{"formula": "ZB GaAs", "case": "C incorporated on the As sublattice adjacent to Si incorporated on the As sublattice", "xc": "r2SCAN meta-GGA", "E_rel (lowest found at r = 5.67 Å, q = -2, zero at the nearest pair) [eV]": -0.06}
{"formula": "rutile GeO₂", "sg": "P4₂/mnm, no. 136", "case": "Al incorporated on the Ge sublattice adjacent to Sb incorporated on the Ge sublattice", "xc": "r2SCAN meta-GGA", "E_rel (lowest found at r = 4.41 Å, q = 0, zero at the nearest pair) [eV]": 0.22}